Y6CoS4 [Cmcm]
functional: DFT-r2SCAN
ρ × λ (worst axis): 41.2 ×10⁻¹⁶ Ω m²
spin polarisation of the current: 15 %

YFe3CoB [P6/mmm]
functional: DFT-r2SCAN
ρ × λ (worst axis): 33.8 ×10⁻¹⁶ Ω m²

Sc2AlGe2 [Immm]
functional: DFT-r2SCAN
ρ × λ (worst axis): 22.1 ×10⁻¹⁶ Ω m²

MnCoNi14 [Amm2]
functional: DFT-r2SCAN
ρ × λ (worst axis): 11.0 ×10⁻¹⁶ Ω m²
spin polarisation of the current: 65 %

CaLa2NiPt8 [R-3m]
functional: DFT-r2SCAN
ρ × λ (worst axis): 44.2 ×10⁻¹⁶ Ω m²
spin polarisation of the current: -12 %

Ba2Pt3ZnSn4 [P-4m2]
functional: DFT-r2SCAN
ρ × λ (worst axis): 30.2 ×10⁻¹⁶ Ω m²

Mg2AgZn6 [C2/m]
functional: DFT-r2SCAN
ρ × λ (worst axis): 16.5 ×10⁻¹⁶ Ω m²

La4Ga2O [I4/mmm]
functional: DFT-r2SCAN
ρ × λ (worst axis): 34.9 ×10⁻¹⁶ Ω m²

Y7SbAs5 [Cmcm]
functional: r2SCAN+rVV10
ρ × λ (worst axis): 108 ×10⁻¹⁶ Ω m²

Sr2PdPt4Ge3 [P-4m2]
functional: DFT-r2SCAN
ρ × λ (worst axis): 26.6 ×10⁻¹⁶ Ω m²

YCuP [P-6m2]
functional: DFT-r2SCAN
ρ × λ (worst axis): 16.1 ×10⁻¹⁶ Ω m²

HoIr3B2 [P6/mmm]
functional: DFT-r2SCAN
ρ × λ (worst axis): 25.6 ×10⁻¹⁶ Ω m²

ZrPtZn5 [P4/mmm]
functional: DFT-r2SCAN
ρ × λ (worst axis): 16.6 ×10⁻¹⁶ Ω m²

SrMgPd [P-62m]
functional: DFT-r2SCAN
ρ × λ (worst axis): 23.0 ×10⁻¹⁶ Ω m²

HfV6Ga6 [Immm]
functional: DFT-r2SCAN
ρ × λ (worst axis): 30.1 ×10⁻¹⁶ Ω m²
spin polarisation of the current: -8 %

YMgGe [Pnma]
functional: DFT-r2SCAN
ρ × λ (worst axis): 33.8 ×10⁻¹⁶ Ω m²
spin polarisation of the current: 13 %

Ba2GaSbAs [P21/m]
functional: r2SCAN+rVV10
ρ × λ (worst axis): 412 ×10⁻¹⁶ Ω m²

Nb3Fe5Co3Al [P3m1]
functional: DFT-r2SCAN
ρ × λ (worst axis): 22.8 ×10⁻¹⁶ Ω m²
spin polarisation of the current: 24 %

La2Sc2Ge2O [I4/mmm]
functional: DFT-r2SCAN
ρ × λ (worst axis): 55.2 ×10⁻¹⁶ Ω m²
spin polarisation of the current: 39 %

BaAuSnGe2 [I4mm]
functional: DFT-r2SCAN
ρ × λ (worst axis): 54.5 ×10⁻¹⁶ Ω m²

Y6Rh5Ir [Cmmm]
functional: DFT-r2SCAN
ρ × λ (worst axis): 19.8 ×10⁻¹⁶ Ω m²

Sc4Pt3Cu [Pm]
functional: DFT-r2SCAN
ρ × λ (worst axis): 29.4 ×10⁻¹⁶ Ω m²

Bi2HfF11 [Ibam]
functional: DFT-r2SCAN
ρ × λ (worst axis): 916 ×10⁻¹⁶ Ω m²

Ti5Ni7 [P-3m1]
functional: DFT-r2SCAN
ρ × λ (worst axis): 23.8 ×10⁻¹⁶ Ω m²